Computed values

Crystal  Symmetry  Theory  Result
CsLiO6Os2  P63/mmc  r2SCAN with spin-orbit coupling, self-consistent  self-consistent r2SCAN magnetocrystalline anisotropy constant K -13.13 MJ/m³; MAE per magnetic atom (r2SCAN, self-consistent) -5.658 meV
Bi2Mn3  Ibam  r2SCAN with spin-orbit coupling, self-consistent  self-consistent r2SCAN magnetocrystalline anisotropy constant K 0.89 MJ/m³; MAE per magnetic atom (r2SCAN, self-consistent) 0.214 meV
Cl6LiMnW  P312  r2SCAN with spin-orbit coupling, self-consistent  self-consistent r2SCAN magnetocrystalline anisotropy constant K 2.48 MJ/m³; MAE per magnetic atom (r2SCAN, self-consistent) 1.648 meV
Ba2FeO6Os  Fm-3m  r2SCAN with spin-orbit coupling, self-consistent  self-consistent r2SCAN magnetocrystalline anisotropy constant K 7.45 MJ/m³; MAE per magnetic atom (r2SCAN, self-consistent) 3.027 meV
cubic F6FeKRb2  -  the calculation of magnetocrystalline anisotropy (cubic symmetry alone, to second order)  self-consistent r2SCAN magnetocrystalline anisotropy constant K 0.00 MJ/m³; MAE per magnetic atom (r2SCAN, self-consistent) 0.000 meV; anisotropy field μ0H_A (self-consistent r2SCAN) 0.0 T; theoretical maximum BH product from self-consistent r2SCAN calculations 0 kJ/m³; κ (magnetic hardness, r2SCAN, self-consistent) 0.00
LaMnSi  P4/nmm  r2SCAN with spin-orbit coupling, self-consistent  self-consistent r2SCAN magnetocrystalline anisotropy constant K 0.97 MJ/m³; MAE per magnetic atom (r2SCAN, self-consistent) 0.402 meV
Fe2NNi2  P4/mmm  r2SCAN with spin-orbit coupling, self-consistent  self-consistent r2SCAN magnetocrystalline anisotropy constant K 1.45 MJ/m³; MAE per magnetic atom (r2SCAN, self-consistent) 0.159 meV